{"compound": "tetragonal EuPd2Si2", "space_group": "I4/mmm", "method": "r²SCAN+rVV10", "unit cell volume (Z = 2) [Å³]": 175.7}